At the r2SCAN meta-GGA level, PtAsSe in No. 198 shows a states at the Fermi level per eV per atom of its element (Pt 5d) of 0.61, a states at the Fermi level per eV per atom of its element (As 4s) of 0.13, a states at the Fermi level per eV per atom of its element (As 4p) of 0.26 and a states at the Fermi level per eV per atom of its element (Se 4p) of 0.45.
According to r2SCAN meta-GGA, Pt₃Ca₄ in No. 166 has a states at the Fermi level per eV per atom of its element (Ca 3d) of 0.27 and a states at the Fermi level per eV per atom of its element (Pt 5d) of 0.091.
According to r2SCAN meta-GGA, ThTc2Si2 in I4/mmm has a states at the Fermi level per eV per atom of its element (Th 6d) of 0.76, a states at the Fermi level per eV per atom of its element (Th 5f) of 0.21, a states at the Fermi level per eV per atom of its element (Tc 4d) of 1.40 and a states at the Fermi level per eV per atom of its element (Si 3p) of 0.20.
At the r²SCAN+rVV10 level, vanadium disulfide in No. 166 shows a states at the Fermi level per eV per atom of its element (V 3d) of 0.38 and a states at the Fermi level per eV per atom of its element (S 3p) of 0.039.
According to r2SCAN meta-GGA, Au6InO8Cl in Fm-3m has a states at the Fermi level per eV per atom of its element (Au 5d) of 0.56, a states at the Fermi level per eV per atom of its element (In 5s) of 0.00, a states at the Fermi level per eV per atom of its element (In 5p) of 0.087, a states at the Fermi level per eV per atom of its element (O 2p) of 0.35 and a states at the Fermi level per eV per atom of its element (Cl 3p) of 0.086.
At the r2SCAN meta-GGA level, PdBaN in No. 131 shows a states at the Fermi level per eV per atom of its element (Ba 5d) of 0.19, a states at the Fermi level per eV per atom of its element (Pd 4d) of 0.46 and a states at the Fermi level per eV per atom of its element (N 2p) of 0.55.
According to r2SCAN meta-GGA, FeSi-type AlPd has a states at the Fermi level per eV per atom of its element (Pd 4d) of 0.14 and a states at the Fermi level per eV per atom of its element (Al 3p) of 0.27.
According to r2SCAN meta-GGA, MgNi14Ir in Amm2 has a states at the Fermi level per eV per atom of its element (Ni 3d) of 1.11 and a states at the Fermi level per eV per atom of its element (Ir 5d) of 0.81.
At the r2SCAN meta-GGA level, Fe₁₂Sm₂P₇ in No. 174 shows a states at the Fermi level per eV per atom of its element (Sm 5d) of 0.33, a states at the Fermi level per eV per atom of its element (Fe 3d) of 0.71 and a states at the Fermi level per eV per atom of its element (P 3p) of 0.13.
At the r2SCAN meta-GGA level, GaRh₂BaAs in No. 107 shows a states at the Fermi level per eV per atom of its element (Ba 5d) of 0.16, a states at the Fermi level per eV per atom of its element (Rh 4d) of 0.27, a states at the Fermi level per eV per atom of its element (Ga 4s) of 0.058, a states at the Fermi level per eV per atom of its element (Ga 4p) of 0.13, a states at the Fermi level per eV per atom of its element (As 4s) of 0.014 and a states at the Fermi level per eV per atom of its element (As 4p) of 0.25.
According to r²SCAN+rVV10, Ag₄Sr₂GeSb₃ in No. 115 has a states at the Fermi level per eV per atom of its element (Sr 4d) of 0.18, a states at the Fermi level per eV per atom of its element (Ag 4d) of 0.073, a states at the Fermi level per eV per atom of its element (Ge 4s) of 0.032, a states at the Fermi level per eV per atom of its element (Ge 4p) of 0.33, a states at the Fermi level per eV per atom of its element (Sb 5s) of 0.012 and a states at the Fermi level per eV per atom of its element (Sb 5p) of 0.41.
At the r²SCAN+U level, Mn₂K₃O₈ in No. 166 shows a states at the Fermi level per eV per atom of its element (Mn 3d) of 0.76 and a states at the Fermi level per eV per atom of its element (O 2p) of 0.28.
At the r2SCAN meta-GGA level, Fe₆ZrHf₅ in No. 65 shows a states at the Fermi level per eV per atom of its element (Hf 5d) of 0.20, a states at the Fermi level per eV per atom of its element (Zr 4d) of 0.21 and a states at the Fermi level per eV per atom of its element (Fe 3d) of 0.32.
According to r2SCAN meta-GGA, ZnAgMg₂Ba in No. 107 has a states at the Fermi level per eV per atom of its element (Ba 5d) of 1.22, a states at the Fermi level per eV per atom of its element (Ag 4d) of 0.030 and a states at the Fermi level per eV per atom of its element (Zn 3d) of 0.005.
According to r2SCAN meta-GGA, InHo₂Ge₂ in No. 127 has a states at the Fermi level per eV per atom of its element (Ho 5d) of 0.52, a states at the Fermi level per eV per atom of its element (In 5s) of 0.25, a states at the Fermi level per eV per atom of its element (In 5p) of 0.22, a states at the Fermi level per eV per atom of its element (Ge 4s) of 0.069 and a states at the Fermi level per eV per atom of its element (Ge 4p) of 0.21.
According to r2SCAN meta-GGA, ZnLa₂Si in No. 44 has a states at the Fermi level per eV per atom of its element (La 5d) of 0.61, a states at the Fermi level per eV per atom of its element (La 4f) of 0.096, a states at the Fermi level per eV per atom of its element (Zn 3d) of 0.011 and a states at the Fermi level per eV per atom of its element (Si 3p) of 0.22.
According to r2SCAN meta-GGA, AgPt₄Ca₂Sb₃ in No. 115 has a states at the Fermi level per eV per atom of its element (Ca 3d) of 0.27, a states at the Fermi level per eV per atom of its element (Pt 5d) of 0.32, a states at the Fermi level per eV per atom of its element (Ag 4d) of 0.054, a states at the Fermi level per eV per atom of its element (Sb 5s) of 0.044 and a states at the Fermi level per eV per atom of its element (Sb 5p) of 0.41.
According to r2SCAN meta-GGA, Ga₄Ce₃Cl in No. 140 has a states at the Fermi level per eV per atom of its element (Ce 5d) of 0.39, a states at the Fermi level per eV per atom of its element (Ce 4f) of 0.51, a states at the Fermi level per eV per atom of its element (Ga 4s) of 0.011, a states at the Fermi level per eV per atom of its element (Ga 4p) of 0.16 and a states at the Fermi level per eV per atom of its element (Cl 3p) of 0.031.
At the r2SCAN meta-GGA level, CoSmC₂ in No. 9 shows a states at the Fermi level per eV per atom of its element (Sm 5d) of 0.14, a states at the Fermi level per eV per atom of its element (Co 3d) of 0.35 and a states at the Fermi level per eV per atom of its element (C 2p) of 0.060.
At the r2SCAN meta-GGA level, Ag2GaAl2 in P-3m1 shows a states at the Fermi level per eV per atom of its element (Ag 4d) of 0.060, a states at the Fermi level per eV per atom of its element (Ga 4s) of 0.13, a states at the Fermi level per eV per atom of its element (Ga 4p) of 0.32 and a states at the Fermi level per eV per atom of its element (Al 3p) of 0.23.
At the r²SCAN+rVV10 level, AgSnTe3 in C2/m shows a states at the Fermi level per eV per atom of its element (Ag 4d) of 0.054, a states at the Fermi level per eV per atom of its element (Sn 5s) of 0.056, a states at the Fermi level per eV per atom of its element (Sn 5p) of 0.054, a states at the Fermi level per eV per atom of its element (Te 5s) of 0.004 and a states at the Fermi level per eV per atom of its element (Te 5p) of 0.19.
According to r2SCAN meta-GGA, Nb₄Ti₂Ge₃C₃ in No. 15 has a states at the Fermi level per eV per atom of its element (Ti 3d) of 0.86, a states at the Fermi level per eV per atom of its element (Nb 4d) of 0.72, a states at the Fermi level per eV per atom of its element (Ge 4s) of 0.025, a states at the Fermi level per eV per atom of its element (Ge 4p) of 0.27 and a states at the Fermi level per eV per atom of its element (C 2p) of 0.071.
According to r2SCAN meta-GGA, TaTi₃N₄ in No. 221 has a states at the Fermi level per eV per atom of its element (Ti 3d) of 0.79, a states at the Fermi level per eV per atom of its element (Ta 5d) of 0.47 and a states at the Fermi level per eV per atom of its element (N 2p) of 0.11.
At the r2SCAN meta-GGA level, TaZrB₂ in No. 38 shows a states at the Fermi level per eV per atom of its element (Zr 4d) of 0.51, a states at the Fermi level per eV per atom of its element (Ta 5d) of 0.54 and a states at the Fermi level per eV per atom of its element (B 2p) of 0.072.